Simulation summary

B3PW91 run on CuAgHgSnS4 (I-4), +2.25% biaxial strain in the (001) plane, other dimensions held finished: calculated band gap = 0.92 eV
r2SCAN run on NaNiNpS3 (Cmcm) finished: magnetization = 0.18 T